Simulation summary

Calculations on SnNi9Cr2 (space group No. 123) with DFT (r2SCAN) yield an energy above hull of 30 meV/atom, a cohesive energy of 4.36 eV/atom, a states at Fermi level of 0.97 per eV per atom, an unenhanced Sommerfeld coefficient of 27.5 mJ/(mol K²), a density of 9.03 g/cm³ and a formation energy with spin-orbit coupling of -0.015 eV/atom.
With DFT (r2SCAN), we obtain for La3BS6 (space group No. 36) a vibrational entropy (50 K) of 33 J/(mol K), a vibrational entropy (100 K) of 98 J/(mol K), a vibrational entropy (200 K) of 214 J/(mol K), a vibrational entropy (298 K) of 298 J/(mol K), a vibrational entropy (600 K) of 461 J/(mol K) and a vibrational entropy (1000 K) of 586 J/(mol K).
Calculations on In4AgNi (space group No. 123) with PBEsol+DMFT yield an electronic heat capacity coefficient γ of 5.652 mJ/(mol K²).
Calculations on Zr7As2P2 (space group No. 44) with DFT (r2SCAN) yield an energy above hull of 19 meV/atom, a cohesive energy of 5.95 eV/atom, a states at Fermi level of 0.47 per eV per atom, an unenhanced Sommerfeld coefficient of 12.2 mJ/(mol K²) and a density of 6.58 g/cm³.
With DFT (r2SCAN), we obtain for GaCo5Mn4 (space group No. 123) an energy above hull of 60 meV/atom, a cohesive energy of 4.08 eV/atom, a states at Fermi level of 0.63 per eV per atom, an unenhanced Sommerfeld coefficient of 14.9 mJ/(mol K²) and a density of 8.37 g/cm³.
Calculations on Ti2Co3Al3 (space group P4mm) with PBEsol+DMFT yield an electronic heat capacity coefficient γ of 13.488 mJ/(mol K²).
Calculations on AlCu5Ge (space group No. 123) with DFT (r2SCAN) yield an energy above hull of 102 meV/atom, a cohesive energy of 3.86 eV/atom, a states at Fermi level of 0.30 per eV per atom, an unenhanced Sommerfeld coefficient of 4.90 mJ/(mol K²) and a density of 7.47 g/cm³.
With DFT (r2SCAN), we obtain for Zn2PtY2 (space group No. 12) an energy above hull of 67 meV/atom, a cohesive energy of 4.12 eV/atom, a states at Fermi level of 0.69 per eV per atom, an unenhanced Sommerfeld coefficient of 8.15 mJ/(mol K²), a density of 7.87 g/cm³ and a formation energy with spin-orbit coupling of -0.739 eV/atom.
With r2SCAN+rVV10, we obtain for SnY5Se4 (space group No. 87) an energy above hull of 2 meV/atom, a cohesive energy of 5.44 eV/atom, a states at Fermi level of 0.39 per eV per atom, an unenhanced Sommerfeld coefficient of 9.1 mJ/(mol K²), a density of 5.85 g/cm³ and a formation energy with spin-orbit coupling of -1.845 eV/atom.
Calculations on Pb6CoLa (space group No. 123) with PBEsol+DMFT yield an electronic heat capacity coefficient γ of 23.328 mJ/(mol K²).
Calculations on the (10-10) face of Al3CuTi2 (space group No. 194) (4.4 Å slab) with PBEsol+DMFT yield an electronic heat capacity coefficient γ of 29.118 mJ/(mol K²).
With a learned potential, harmonic, on a structure that the potential relaxed and DFT didn't, we obtain for thallium gallium selenide (TlGaSe2) (space group No. 119) a ratio of the lowest phonon gap's upper edge to its lower (1 if there is no gap) by a learned potential of 1.22, a zero-point energy by a learned potential of 22.7 meV per atom and a vibrational entropy at 298 K by a learned potential of 176.8 J/(mol K).
Calculations on LiSbTeO6 (space group P-31c) (element: Li) with r2SCAN, harmonic yield a ratio of the lowest phonon gap's upper edge to its lower (1 if there is no gap) by r2SCAN of 1.2, a zero-point energy by r2SCAN of 73.6 meV per atom, a vibrational entropy at 298 K by r2SCAN of 161.1 J/(mol K), a mean frequency of Li's vibrations by r2SCAN of 183 cm⁻¹, a mean force constant of Li by r2SCAN of 16 N/m and a root-mean-square displacement of Li along one axis at 0 K by r2SCAN of 0.1203 Å.
With r2SCAN+rVV10, we obtain for Zr4CTe5 (space group C2/m) an energy above hull of 75 meV/atom, a cohesive energy of 5.41 eV/atom, a states at Fermi level of 0.53 per eV per atom, an unenhanced Sommerfeld coefficient of 12.4 mJ/(mol K²), a density of 6.78 g/cm³ and a formation energy with spin-orbit coupling of -0.991 eV/atom.
With DFT (r2SCAN), we obtain for Zr6MnFe5 (space group Immm) an energy above hull of 116 meV/atom, a cohesive energy of 5.09 eV/atom, a states at Fermi level of 0.78 per eV per atom, an unenhanced Sommerfeld coefficient of 22.1 mJ/(mol K²) and a density of 7.15 g/cm³.
Calculations on NbCrN (space group P4/nmm) (+3% shear strain between [100] and [001]) with PBEsol+DMFT yield an electronic heat capacity coefficient γ of 3.258 mJ/(mol K²).
With PBEsol+DMFT, we obtain for RhPdYMg (space group No. 216) an electronic heat capacity coefficient γ of 4.976 mJ/(mol K²).
Calculations on V2Se3 (space group No. 167) with PBEsol+DMFT yield an electronic heat capacity coefficient γ of 27.650 mJ/(mol K²).
With DFT (r2SCAN), we obtain for Sc2RhAg (space group P4/mmm) an energy above hull of 12 meV/atom, a cohesive energy of 4.75 eV/atom, a states at Fermi level of 0.69 per eV per atom, an unenhanced Sommerfeld coefficient of 6.48 mJ/(mol K²) and a density of 6.84 g/cm³.
Calculations on K8Bi2Se (space group Immm) with r2SCAN+rVV10 yield an isochoric heat capacity (50 K) of 172 J/(mol K), an isochoric heat capacity (100 K) of 239 J/(mol K), an isochoric heat capacity (200 K) of 265 J/(mol K), an isochoric heat capacity (298 K) of 270 J/(mol K), an isochoric heat capacity (600 K) of 273 J/(mol K) and an isochoric heat capacity (1000 K) of 274 J/(mol K).
Calculations on a (0001) film of Ru2IrO6 (about 8 Å thick ({111} on the underlying cubic axes)) with PBEsol+DMFT yield an electronic heat capacity coefficient γ of 10.080 mJ/(mol K²).
Calculations on calcium disilicide (CaSi2) (space group No. 186) with DFT (r2SCAN) yield an energy above hull of 0.0 meV/atom, a cohesive energy of 4.23 eV/atom, a states at Fermi level of 0.12 per eV per atom, an unenhanced Sommerfeld coefficient of 0.84 mJ/(mol K²) and a density of 2.43 g/cm³. Experiment gives CaSi2 (R-3m) a density of 2.5 g/cm³ (298 K).
Calculations on AlGa6Ag12 (space group No. 148) with DFT (r2SCAN) yield an energy above hull of 53 meV/atom, a cohesive energy of 2.87 eV/atom, a states at Fermi level of 0.26 per eV per atom, an unenhanced Sommerfeld coefficient of 11.8 mJ/(mol K²) and a density of 9.00 g/cm³.
With r2SCAN+U, we obtain for manganese gallium oxide (MnGa2O4) (space group No. 82) a vibrational entropy (50 K) of 11.2 J/(mol K), a vibrational entropy (100 K) of 38.5 J/(mol K), a vibrational entropy (200 K) of 93.8 J/(mol K), a vibrational entropy (298 K) of 141.4 J/(mol K), a vibrational entropy (600 K) of 245.0 J/(mol K) and a vibrational entropy (1000 K) of 329.7 J/(mol K).